Task: estimate the DFT-LDA result for AlTi₅I₂ in I4/mmm, tetragonal.
Answer: cell volume V (Z = 2) 332.5 Å³

Task: estimate the r2SCAN meta-GGA result for OsRuAg₂O₆ in Imma, orthorhombic.
Answer: cell volume V (40 atoms) 520.4 Å³

Task: estimate the r2SCAN meta-GGA result for TaLi₄N₃ in Ibca, orthorhombic.
Answer: cell volume V 666.2 Å³ and number of atoms in the cell 64

Q: What does r²SCAN-L give for GaAl4PAs4 in Imm2?
A: The cell volume V is 446.2 Å³ and the number of formula units Z is 2.

Q: What does PET-MAD-S 1.6 (machine-learned potential) give for HgS₂ in Pa3̄, cubic?
A: The cell volume V is 270.2 Å³ and the number of atoms in the cell is 12.

Task: estimate the DFT (PBE) result for CuBC4N4 in P-43m.
Answer: cell volume V (10 atoms) 160.0 Å³

Task: estimate the DFT (PBEsol) result for MoP₂ in Cmc2₁, orthorhombic.
Answer: cell volume V (12 atoms) 172.4 Å³

Q: What does r2SCAN meta-GGA give for Pt₂MgSc₃ in Pmc2₁, orthorhombic?
A: The cell volume V is 240.2 Å³ and the number of formula units Z is 2.

Task: estimate the mBEEF result for ZrMgTe₂ in P6₃/mmc, hexagonal.
Answer: cell volume V 199.5 Å³ and number of formula units Z 2

Task: estimate the r2SCAN meta-GGA result for AlGaIn₂Sb₄ in Amm2, orthorhombic.
Answer: cell volume V (16 atoms) 512.8 Å³ and volume per atom 32.05 Å³

Q: What does HISS give for NiCo₃Rh₂Ti₂ in Fmmm, orthorhombic?
A: The cell volume V (32 atoms) is 381.2 Å³.

Task: estimate the DFT-LDA result for GaRhRuZr in F4̄3m, cubic.
Answer: cell volume V 237.1 Å³, number of atoms in the cell 16 and volume per atom 14.82 Å³